First-principles data

According to PBEsol, 2H β-CCuNS (remark: doubtful) has a mean lattice thermal conductivity at 300 K of 4.237 W/(m K), a lattice thermal conductivity across the c axis at 300 K of 3.728 W/(m K) and a mean lattice thermal conductivity at 300 K with a single isotope of each element of 4.256 W/(m K).

According to r2SCAN, AsO3Sc (space group R3m, #160) (remark: doubtful) has a mean lattice thermal conductivity at 300 K of 11.45 W/(m K), a lattice thermal conductivity across the c axis at 300 K of 12.75 W/(m K), a lattice thermal conductivity along the c axis at 300 K of 8.835 W/(m K) and a mean lattice thermal conductivity at 300 K with a single isotope of each element of 11.45 W/(m K).